Simulation summary

## rock salt BaS [No. 225], free carriers (electrons)
r2SCAN with spin–orbit coupling results
maximum PF/τ at room temperature: 11 ×10¹⁰ W/(m K² s)
maximum PF/τ at 600 K: 29 ×10¹⁰ W/(m K² s)
maximum PF/τ at 900 K: 54 ×10¹⁰ W/(m K² s)

## indium selenide InSe₃ [No. 1], p-type carriers
r2SCAN with spin–orbit coupling results
remark: The undoped crystal's own electrons and holes change the coefficient by 10 μV/K or more up to 10¹⁹ per cm³ at 900 K, and the second set's often at heavier doping and lower temperature too. Those values, of which some even have their sign reversed, hang on the gap, and on giving electrons and holes the same relaxation time. r2SCAN usually makes a gap too narrow. HSE06 gives these bands a gap of 1.40 eV
maximum PF/τ at room temperature: 9.2 ×10¹⁰ W/(m K² s)
maximum PF/τ at 600 K: 17 ×10¹⁰ W/(m K² s)
maximum PF/τ at 900 K: 26 ×10¹⁰ W/(m K² s)

## Li₃YBi₂ intermetallic [No. 164], p-type carriers
r2SCAN with spin–orbit coupling results
remark: The undoped crystal's own electrons and holes change the coefficient by 10 μV/K or more up to 10²⁰ per cm³ at 300 K, up to 10²⁰ at 600 K and up to 10²⁰ at 900 K, and the second set's often at heavier doping and lower temperature too. Those values, of which some even have their sign reversed, hang on the overlap, and on giving electrons and holes the same relaxation time. r2SCAN can close a real gap. HSE06 gives these bands no gap
maximum PF/τ at room temperature: 1.9 ×10¹⁰ W/(m K² s)
maximum PF/τ at 600 K: 7.2 ×10¹⁰ W/(m K² s)
maximum PF/τ at 900 K: 14 ×10¹⁰ W/(m K² s)

## beta-Zn₂P₂O₇ [No. 12], p-type carriers
r2SCAN with spin–orbit coupling results
maximum PF/τ at room temperature: 6.6 ×10¹⁰ W/(m K² s)
maximum PF/τ at 600 K: 16 ×10¹⁰ W/(m K² s)
maximum PF/τ at 900 K: 23 ×10¹⁰ W/(m K² s)

## ZrNb3O6 [R-3], holes
r2SCAN with spin–orbit coupling results
remark: The undoped crystal's own electrons and holes change the coefficient by 10 μV/K or more up to 10¹⁸ per cm³ at 900 K, and the second set's often at heavier doping and lower temperature too. Those values hang on the gap, and on giving electrons and holes the same relaxation time. r2SCAN usually makes a gap too narrow. HSE06 gives these bands a gap of 1.93 eV
maximum PF/τ at room temperature: 6.7 ×10¹⁰ W/(m K² s)
maximum PF/τ at 600 K: 12 ×10¹⁰ W/(m K² s)
maximum PF/τ at 900 K: 12 ×10¹⁰ W/(m K² s)

## LaMg2NbN4 [Pmn21], electrons
r2SCAN with spin–orbit coupling results
largest ratio of power factor to scattering time at room temperature with a thermopower of at least 100 μV/K in magnitude: 3.6 ×10¹⁰ W/(m K² s)
largest ratio of power factor to scattering time at 600 K with a thermopower of at least 100 μV/K in magnitude: 11 ×10¹⁰ W/(m K² s)

## O3-NaRhO₂ [No. 166], free carriers (electrons)
HSE06 with spin–orbit coupling results
maximum PF/τ at room temperature: 24 ×10¹⁰ W/(m K² s)
maximum PF/τ at 600 K: 63 ×10¹⁰ W/(m K² s)
maximum PF/τ at 900 K: 93 ×10¹⁰ W/(m K² s)

## YMgGa intermetallic [No. 189], p-type carriers
r2SCAN with spin–orbit coupling results
remark: The undoped crystal's own electrons and holes change the coefficient by 10 μV/K or more up to 10²⁰ per cm³ at 300 K, up to 10²¹ at 600 K and up to 10²¹ at 900 K, and the second set's often at heavier doping and lower temperature too. Those values, of which some even have their sign reversed, hang on the overlap, and on giving electrons and holes the same relaxation time. r2SCAN can close a real gap. HSE06 gives these bands no gap
maximum PF/τ at room temperature: 3.2 ×10¹⁰ W/(m K² s)
maximum PF/τ at 600 K: 10 ×10¹⁰ W/(m K² s)
maximum PF/τ at 900 K: 12 ×10¹⁰ W/(m K² s)